{"compound": "V2CrIr9", "space_group": "P4/mmm, no. 123", "method": "DFT-r2SCAN", "site-resolved magnetic moment (V) [μB]": 0.27, "site-resolved magnetic moment (Cr) [μB]": 2.42}
{"compound": "Ni2Pd2Pt5", "space_group": "C2/m, no. 12", "method": "DFT-r2SCAN", "site-resolved magnetic moment (Ni) [μB]": 1.16, "site-resolved magnetic moment (Pd) [μB]": 0.23}